DFT (PBEsol) predicts that LiCu3TiTe4 (P-43m) has an orientationally averaged effective hole mass (harmonic average) of 0.409 m₀, a Hill shear modulus of 15.19 GPa, a Young's modulus E in the Hill approximation of 40.92 GPa, a single-crystal elastic constant C11 of 66.97 GPa and a single-crystal elastic constant C12 of 33.16 GPa.

DFT-LDA predicts that baddeleyite-type ScOF (+2% (001) biaxial strain) (remark: doubtful) has an orientationally averaged effective hole mass (harmonic average) of 1.552 m₀.